Simulation summary

crystal; space group; method; dense-line contrast of the mask [%]; mask-induced best-focus difference between two pitches [nm]
Ta2VN3; P-62m; Meep, on r2SCAN; 99.2; 7.4